DFT results

* Ta4Si [Cmmm]: r2SCAN magnetic moment 0.00 μB/formula unit
* lanthanum(III) fluoride [R-3c]: r2SCAN total magnetic moment per formula unit 0.00 μB
* La2MgSnTe6 [Pmm2]: r2SCAN+rVV10 net moment 0.00 μB/formula unit
* UFeGa [P-62m]: r2SCAN (remark: doubtful) net magnetisation 0.52 μB per formula unit
* Sc2SnI2 [R-3m]: r2SCAN+rVV10 net magnetic moment 0.00 μB/formula unit
* NaGaTe2 [Pmc2_1]: r2SCAN magnetic moment 0.00 μB per formula unit
* Mn2Fe4CoNi4Pd [Pmm2]: HSE03 (remark: another spin order may be lower) magnetic moment per formula unit 24.21 μB
* Ca5In2Sb6 [Pbam]: r2SCAN total magnetic moment 0.00 μB per formula unit
* BaAl2Sb2O7 [R32]: r2SCAN total magnetic moment 0.00 μB per formula unit
* PSCl3 [R3m]: r2SCAN+D4 magnetic moment 0.00 μB/formula unit
* WSb11As12Te36 [Pm]: r2SCAN+rVV10 magnetic moment per formula unit 0.00 μB
* FePt2Pd2Ni3 [P2/m]: r2SCAN+rVV10 (remark: another spin order may be lower) net moment 7.01 μB/formula unit
* ThTeS [Pnma]: r2SCAN+rVV10 net magnetisation 0.00 μB per formula unit
* Mg3ZnSe4 [Pmn2_1]: r2SCAN+rVV10 total spin moment 0.00 μB/formula unit
* TbNi4Zn [F-43m]: r2SCAN (remark: 4f moments left out) total spin moment 0.69 μB/formula unit
* V12WSn3 [Pmmm]: r2SCAN net moment per formula unit 0.00 μB